First-principles data

* intermetallic AgCu₇ (No. 123): HSE06 D(E) averaged from about 0.2 eV below to about 0.2 eV above EF 0.230 states/eV per atom
* zirconium titanium palladium silicide (ZrTiPd₂Si₄) (No. 6), +1.5% biaxial strain in the (001) plane: PBEsol D(E) averaged from about 0.2 eV below to about 0.2 eV above EF 0.405 states/eV per atom, energy relative to the unstrained structure 3.681 meV atom⁻¹, half-trace of the in-plane stress tensor (compression negative) 2.643 GPa
* FeCo3 (P-6m2): HSE06 D(E) averaged from about 0.2 eV below to about 0.2 eV above EF 0.466 states/eV per atom, spin polarization ratio near the Fermi energy -51.37 %, maximum local spin moment 3.133 Bohr magnetons
* intermetallic SrLaAg₂Ga₂ (No. 164): HSE06 (remark: doubtful: it relaxed to a cell whose proportions differ from the given one's by over 8%) D(E) averaged from about 0.2 eV below to about 0.2 eV above EF 0.676 states/eV per atom
* In₄N₃P (No. 156): r2SCAN+D3(BJ) D(E) averaged from about 0.2 eV below to about 0.2 eV above EF 0.076 states/eV per atom
* intermetallic Ru₄CoAu₄ (No. 139): MS0 D(E) averaged from about 0.2 eV below to about 0.2 eV above EF 0.769 states/eV per atom, spin polarization ratio near the Fermi energy -8.23 %, maximum local spin moment 2.376 Bohr magnetons
* intermetallic CaLiGa₃ (No. 119), -1.5% uniaxial strain along [100]: r2SCAN D(E) averaged from about 0.2 eV below to about 0.2 eV above EF 0.338 states/eV per atom, energy relative to the unstrained structure 1.253 meV atom⁻¹, tension-positive uniaxial stress -1.306 GPa
* Ca2Pd3AgGa4 (P-4m2): r2SCAN D(E) averaged from about 0.2 eV below to about 0.2 eV above EF 0.500 states/eV per atom
* intermetallic HfZnGa₂ (No. 123): MS2 D(E) averaged from about 0.2 eV below to about 0.2 eV above EF 0.272 states/eV per atom, ⟨vF⟩ 8.346 10⁵ m/s
* barium calcium nickel germanide (BaCaNi₄Ge₂) (No. 187), (112̄0) surface, 10.2 Å film: PBEsol (remark: doubtful) D(E) averaged from about 0.2 eV below to about 0.2 eV above EF 0.671 states/eV per atom
* iron cobalt nickel boride (Fe₂CoNiB₄) (No. 38), +0.5% biaxial strain in the (010) plane: r2SCAN D(E) averaged from about 0.2 eV below to about 0.2 eV above EF 0.353 states/eV per atom, spin polarization ratio near the Fermi energy 29.41 %, maximum local spin moment 1.275 Bohr magnetons
* Sc₅CO₅(1 0 0) (No. 12), 14.2 Å film: PBEsol D(E) averaged from about 0.2 eV below to about 0.2 eV above EF 0.335 states/eV per atom
* intermetallic Ti₃Mo₄ (No. 139), +1.6% biaxial strain in the (001) plane: HSE06 D(E) averaged from about 0.2 eV below to about 0.2 eV above EF 0.741 states/eV per atom, energy relative to the unstrained structure 8.316 meV atom⁻¹, half-trace of the in-plane stress tensor (compression negative) 5.351 GPa
* intermetallic ZrPdAuIn (No. 216): r2SCAN D(E) averaged from about 0.2 eV below to about 0.2 eV above EF 0.418 states/eV per atom, ⟨vF⟩ 6.165 10⁵ m/s
* intermetallic MgY₂Rh₂ (No. 71), at 3 GPa: r2SCAN+SOC D(E) averaged from about 0.2 eV below to about 0.2 eV above EF 0.495 states/eV per atom
* intermetallic Ti₂CoMg (No. 216), on the lattice of Mn2CoMg: r2SCAN (remark: doubtful) D(E) averaged from about 0.2 eV below to about 0.2 eV above EF 0.971 states/eV per atom, ⟨vF⟩ 2.676 10⁵ m/s, spin polarization ratio near the Fermi energy 60.18 %, maximum local spin moment 0.956 Bohr magnetons